DFT results

When Al$_{5}$Er$_{3}$O$_{12}$ garnet is calculated with DFT-PBEsol, the cell volume V (Z = 8) is 1694 Å³.

When orthorhombic Gd$_{3}$AsO$_{7}$ (#20) is calculated with DFT-PBEsol, the conventional cell volume is 561.8 Å³, the number of atoms in the cell is 44 and the volume per atom is 12.77 Å³.

We ran DFT-PBE on cubic OsV (#221) and found that its unit cell volume is 27.52 Å³ and its number of atoms in the cell is 2.

We ran DFT-HSE06 on monoclinic AlW$_{6}$Nb (#12) and found that its unit cell volume (Z = 2) is 254.2 Å³.

We ran DFT-r2SCAN on NaLi2TaS4 (I-42m) and found that its cell volume V (16 atoms) is 373.4 Å³.

When hexagonal SnCdCa (#189) is calculated with MACE-MPA-0 (machine-learned potential), the unit-cell volume is 239.8 Å³ and the number of formula units Z is 3.

We ran DFT-r2SCAN on cubic SiO$_{2}$ (#217) and found that its unit cell volume is 675.4 Å³ and its number of atoms in the cell is 36.

When orthorhombic Au$_{3}$ZnPt$_{8}$Ni$_{8}$Sc$_{4}$ (#42) is calculated with PET-OMat-S (machine-learned potential), the cell volume is 1458 Å³ and the number of atoms in the cell is 96.

When hexagonal VRbBr$_{3}$ (#194) is calculated with r²SCAN+U+rVV10, the unit-cell volume is 295.8 Å³, the number of atoms in the cell is 10 and the volume per atom is 29.58 Å³.

We ran DFT-PBEsol on cubic Laves phase Cr$_{2}$Nb and found that its unit cell volume (Z = 8) is 324.2 Å³.

When orthorhombic Ga$_{2}$In$_{3}$As$_{3}$Sb$_{2}$ (#44) is calculated with PET-MAD-S 1.6 (machine-learned potential), the conventional cell volume is 571.1 Å³ and the number of formula units Z is 2.

When Ca3NF3 (Pm-3m) is calculated with r²SCAN+rVV10, the unit-cell volume is 108.1 Å³, the number of atoms in the cell is 7 and the volume per atom is 15.45 Å³.